With PBEsol, we obtain for Hg2Cd2SeTe3 (P3m1, No. 156) a cell volume V (8 atoms) of 264.4 Å³.